Formula; Symmetry; System; Theory; Remark; Result
benzenesulfonamide; Pc; H-site vacancy, site 2a at 0.93 0.14 0.53; r2SCAN+rVV10 with HSE06 band edges; -; "ZPL position for hole capture by a center of charge -1 3.59 eV; relaxation energy for hole capture in charge state -1 0.83 eV; mean phonon energy ħω for hole capture at q = -1 100 meV; ΔE_b (classical, nonradiative hole capture, q = -1) 2.30 eV; peak photon energy emitted if hole capture by the -1 charge state is radiative 2.76 eV; 300 K emission peak width (FWHM) for capture of a VBM hole by the -1 charge state 0.69 eV"
Li₃Mg₂SbO₆; C2/m; 121Sb nuclear gamma resonance (NGR) spectrum; r²SCAN; -; "δ(Sb) relative to InSb 8.00 mm/s; Sb quadrupole coupling constant -1.16 mm/s; V_zz(Sb) 2.64 ×10²¹ V/m²; quadrupole asymmetry parameter for antimony 0.56"
Pb₉Zr₄Ti₃O₂₄; I4mm; no spin; r2SCANh; -; density 8.22 g/cm³
Rb₃Ir₂H₉; P6₃/mmc; -; r²SCAN; -; "E_above_hull 0.0 meV per atom; cohesion energy 3.07 eV per atom; density 4.70 g/cm³; SOC-corrected formation energy -0.390 eV per atom"
Y₆ScTe₈; Fm3̄m; -; r2SCAN+rVV10; -; "L* 46; CIE a* 0.00; CIELAB b* (+ yellow, − blue) -16; metric chroma C*_ab 16"
KLiInF₅; C2/c; -; r²SCAN; -; "m_e* (3° from [001]) 0.63 mₑ; effective electron mass at 3° to the a* axis 0.74 mₑ; b-axis electron effective mass 0.75 mₑ"
RbBiCr2O8; Pnna; -; r2SCAN shifted to the HSE06 gap; -; "absorption threshold for vertical transitions at α = 1 μm⁻¹ 3.39 eV; calculated absorption onset energy minus bandgap 0.00 eV; absorption threshold for vertical transitions at α = 10 μm⁻¹ 3.57 eV; coefficient of direct absorption for 589 nm light 0.00 per μm; η_max of an ideal 0.5 μm thick solar cell (direct transitions only) 1.7 %"
In₂NbVO₈; Amm2; 1 + 1 superlattice; r²SCAN; -; reciprocal of the direction-averaged inverse hole effective mass 1.671 mₑ
PtPdIn(010) surface; C2/m; 6.2 Å film; r2SCAN+SOC; -; work function 4.65 eV
Ti₃Ga; I4/mmm; -; r²SCAN; -; DOS at E_F 0.68 per eV per atom
Cu₃POSe₃; Cm; -; r²SCAN; -; "powder SHG coefficient 75.4 pm/V; maximum second-order NLO coefficient d for co-polarized fundamental and SH waves 148 pm/V; Miller's delta 0.147 pm/V"
Sr2Pd4P3Sb; P-4m2; Cd substituting for Sb, 1 in 4; r2SCAN+SOC; -; D(E) averaged from about 0.4 eV below to about 0.4 eV above E_F 0.479 states/eV per atom
BaGa(BO3)F2; P63/m; at 600 K; r²SCAN; -; "median phonon MFP for thermal transport 7.4 nm; median heat-carrier speed 2.5 km s⁻¹; median heat-carrier lifetime 2.6 ps"
Hf5Ge3 on GaN(0001); -; -; r2SCAN with HSE06 band edges; this method failed its lab check; "E_c − E_F at the interface 0.71 eV; E_F − E_v at the interface 2.44 eV"
Y4AsBiSb2; Cmmm; -2.4% biaxial strain in the (001) plane; GGA-PBEsol; -; V/N 26.9 Å³/atom
Mo2FeB2; P4/mbm; -; r²SCAN; -; "root-mean-square displacement of Mo along one axis at 298 K 0.047 angstrom; root-mean-square displacement of Fe along one axis at 298 K 0.057 angstrom; root-mean-square displacement of B along one axis at 298 K 0.063 angstrom"
Te₀.₅₆Ge₀.₂₄As₀.₂ glass; -; -; r2SCAN+rVV10; "a learned potential made the glass; this method failed its lab check; its conductivities tend to be low"; thermal conductivity (Allen-Feldman, 600 K) 0.129 W/(m·K)
V2SeS3; C2/m; -; HSE; -; calculated band gap 0.00 eV
titanium disulfide; I4₁/amd; Re on the Ti site, 1 in 8; r²SCAN; doubtful: the moment doesn't fit the electron count, so bands are partly filled on this k-mesh; "total magnetization of the cell 2.222 Bohr magnetons; largest local magnetic moment (spin contribution) 1.309 Bohr magnetons"
bilayer with yttrium oxyiodide on top of In2Se3-tet; -; -; HSE06 with r2SCAN's spin-orbit shift; -; "calculated band gap E_g of the bottom layer 1.50 eV; calculated band gap E_g of the top layer 4.44 eV"
KLaSiS₄; P2₁; Sr on the K site, 1 in 4; PET-OMat-S (machine-learned potential); -; substitution energy -0.67 eV
LaMgCu2Si2; P-3m1; -; r²SCAN; -; "NN Cu–Si separation 2.41 angstrom; NN Mg–Cu separation 2.69 angstrom; NN La–Si separation 3.14 angstrom"
CaAu₂O₄; I4₁/a; at 600 K; r²SCAN; -; "median phonon MFP for thermal transport 31 nm; median heat-carrier speed 2.5 km s⁻¹; median heat-carrier lifetime 12 ps"
CuPdO₃; Cmmm; -; r2SCAN+U; -; highest spin moment in any atom-centred sphere 0.70 Bohr magnetons